According to self-consistent phonons (a learned potential corrected by r²SCAN, on DFT's structure as the potential relaxed it when warm), CoNi4Zn2Si8 [I-4m2] (temperature: 300) has a lattice vibrational entropy at T = 300 K (SCPH, ML force field corrected to r2SCAN) of 350 J/(mol K), a SCPH stabilisation temperature with a machine-learned force field corrected to the r2SCAN level of 0.0 K and an anharmonicity measure σ^A at 300 K without zero-point motion (SCPH, r2SCAN-corrected potential) of 0.19.

According to self-consistent phonons (a learned potential corrected by r²SCAN+rVV10, on DFT's structure as the potential relaxed it when warm), TaNaSe2 [P63/mmc, hexagonal] (temperature: 300) has a lattice vibrational entropy at T = 300 K (SCPH, ML force field corrected to r2SCAN) of 127.2 J/(mol K), a SCPH stabilisation temperature with a machine-learned force field corrected to the r2SCAN level of 0.0 K and an anharmonicity measure σ^A at 300 K without zero-point motion (SCPH, r2SCAN-corrected potential) of 0.15.

At the self-consistent phonons (a learned potential corrected by r²SCAN, on DFT's structure as the potential relaxed it when warm) level, ZrScAs2 [I41/amd, tetragonal] (temperature: 300) shows a lattice vibrational entropy at T = 300 K (SCPH, ML force field corrected to r2SCAN) of 125.2 J/(mol K), a SCPH stabilisation temperature with a machine-learned force field corrected to the r2SCAN level of 0.0 K and an anharmonicity measure σ^A at 300 K without zero-point motion (SCPH, r2SCAN-corrected potential) of 0.17.

According to self-consistent phonons (a learned potential corrected by r²SCAN+rVV10, on DFT's structure as the potential relaxed it when warm), GeOsSe [Pmn21, orthorhombic] (temperature: 300) has a lattice vibrational entropy at T = 300 K (SCPH, ML force field corrected to r2SCAN) of 89.1 J/(mol K), a SCPH stabilisation temperature with a machine-learned force field corrected to the r2SCAN level of 0.0 K and an anharmonicity measure σ^A at 300 K without zero-point motion (SCPH, r2SCAN-corrected potential) of 0.15.